rhombohedral C5 N4 (space group R3c) ((11-20) in-plane biaxial strain of +2%) was studied in r²SCAN+D3(BJ) (remark: doubtful), where its electron effective mass equals 2.23 m_0.
tetragonal O1 Pm1 Sb1 Zn1 (space group P4/nmm) was studied in r²SCAN, where its electron effective mass equals 0.20 m_0.
rhombohedral Al1 Na1 S2 (space group R-3m) was studied in r²SCAN, where its electron effective mass equals 0.42 m_0.
Within r²SCAN+rVV10, triclinic C₁₁H₁₄N₄O₂ (space group P1) is found to have an electron effective mass of 22.00 m_0.
rhombohedral Cl6 In2 Na1 Y1 (space group R3) was studied in rev-vdW-DF2, where its electron effective mass equals 0.81 m_0.
orthorhombic F6 K1 Pb1 Pd1 (space group Imma) was studied in r²SCAN, where its electron effective mass equals 2.20 m_0.
orthorhombic C₃H₅I₅NNb (space group Pna2₁) was studied in r²SCAN+D3(BJ) (remark: doubtful), where its electron effective mass equals 3.74 m_0.
tetragonal Be1 Ga4 Mn1 Se8 (space group P-4) was studied in r²SCAN, where its electron effective mass equals 0.42 m_0.